Computed values

Within r2SCAN meta-GGA, Ru₄Al₃P (Pmmm) is found to have an interband ε2 at 0.5 eV of 30, an interband ε2 at 0.75 eV of 15, an interband ε2 at 1 eV of 7.5, an interband ε2 at 1.25 eV of 4.3, an interband ε2 at 1.5 eV of 4.0 and an interband ε2 at 2 eV of 7.3.
Within r2SCAN meta-GGA, TiNb₁₄In (P4/mmm) is found to have an interband ε2 at 3 eV of 18 and an interband ε2 at 5 eV of 16.